compound, symmetry, theory, result
W7Mo, P-4m2, GFN1-xTB (tight binding), unit cell volume 142.4 Å³; number of formula units Z 1; volume per atom 17.80 Å³
Fe2Pt3Co2, C2/m, r²SCAN, unit cell volume 186.8 Å³; number of atoms in the cell 14
TaV4Si, Cmmm, PBEsol, unit cell volume 165.5 Å³; number of formula units Z 2; volume per atom 13.79 Å³
Cd2HgSSe2, Cmc2_1, PBEsol, unit cell volume 655.1 Å³; number of formula units Z 4
Ag2HgSnSe3Te, Cm, N12, unit cell volume 468.1 Å³; number of atoms in the cell 16
W4Mn, I4/m, SevenNet-0 (machine-learned potential), unit cell volume (Z = 2) 153.4 Å³
WMoTe4, Cm, PET-OMat-S+D3(BJ) (machine-learned potential), unit cell volume 292.3 Å³; number of formula units Z 2
Mg2O, P-3m1, r²SCAN, unit cell volume 80.10 Å³; number of formula units Z 2
In4GaAl2As7, R3m, MACE-MPA-0 (machine-learned potential), unit cell volume (hexagonal axes) 1131 Å³; number of formula units Z 3
ScHf3C2S2, P3m1, MACE-MPA-0 (machine-learned potential), unit cell volume (8 atoms) 119.8 Å³
EuPb, P4/mmm, PBE, unit cell volume (Z = 1) 63.50 Å³
TaAg3Al2, P63/mmc, r2SCAN+rVV10+SOC, unit cell volume (Z = 2) 199.2 Å³; volume per atom 16.60 Å³